Q: What does r²SCAN give for monoclinic GaAg2LiF6 in P2_1/c?
A: The m* of holes at 17° from the a-axis is 6.0 m_e, the hole eff. mass (17° from ab-plane normal) is 8.7 m_e and the hole mass along the b-axis is 13 m_e.

Q: What does rVV10 give for trigonal ThAg2Br6 in P-31m?
A: The average volume per atom is 30.8 Å³ per atom.

Q: What does r2SCAN+rVV10 give for triclinic C11H10F2O2 in P-1?
A: The F 2p PDOS per atom integrated over occupied states is 5.2 and the DOS-weighted average of E − E_VBM over occupied F 2p states is -6.13 eV.

Task: estimate the r²SCAN result for rhombohedral Ga2ZnPdSc4 in R-3m.
Answer: unscreened Drude plasma frequency ħω_p 3.26 eV, lowest plasmon excitation energy 13.49 eV, percentage of solar radiation absorbed by an opaque slab 48 %, VLT (10 nm film) 29 %, bandwidth of hyperbolic dispersion 0.00 eV and mean imaginary dielectric constant ε₂ due to interband transitions at wavelengths of 800 to 2500 nm 27

Task: estimate the r2SCAN+U shifted to the HSE06 gap result for monoclinic MoWCa2O6 in C2/m.
Answer: static refractive index n(0) 2.32, ε_∞ 5.40, refractive index at 589 nm 2.44, birefringence in the long-wavelength limit 0.029, birefringence at a wavelength of 589 nm 0.093 and direct absorption edge (α = 1 μm⁻¹) 1.78 eV

Q: What does r²SCAN give for tetragonal Pt5MgP in P4/mmm?
A: The lowest ω_opt(Γ) (< 0 if imaginary) is 68.36 cm⁻¹.

Task: estimate the HSE result for BaSr3S4 in Cmmm.
Answer: ε_∞ 4.25, index of refraction 2.06, refractive index anisotropy (Δn) 0.001, sub-gap reflectivity R 0.120 and electronic polarizability α_e 28.4 Å³ per formula unit

Task: estimate the r²SCAN result for orthorhombic Cu10MgCa in Pmmm.
Answer: real part of the dielectric function at 633 nm -13 and imaginary part of the dielectric function at 633 nm 10

Task: estimate the r²SCAN result for hexagonal Np5Ge4 in P6_3/mcm.
Answer: magnetic moment 2.41 μB per atom

Task: estimate the r2SCAN+rVV10 result for tetragonal Ga2BaTe4 in I422.
Answer: m_e* (DOS) 0.24 m_e, CB effective density of states at 300 K 3e+18 cm^-3, splitting between the lowest and second-lowest conduction bands 2.10 eV, hole effective mass m_p* 0.62 m_e, DOS effective mass m*_DOS (holes) 0.98 m_e and N_v at 300 K 2.4e+19 cm^-3

Q: What does r²SCAN give for tetragonal Pb2OF2 in P4_2/nmc?
A: The strongest infrared line wavenumber is 253 cm⁻¹, the intensity of the strongest infrared line is 607 km/mol, the sum of infrared (IR) band intensities is 2351 km/mol and the frequency of the highest polar LO mode is 494 cm⁻¹.

Task: estimate the r2SCAN+rVV10 with HSE06 band edges result for trigonal La2O2S(0001) with a cubic PbS(111) overlayer.
Answer: hole barrier from PbS into La2O2S 1.71 eV and electron barrier from La2O2S into PbS -1.93 eV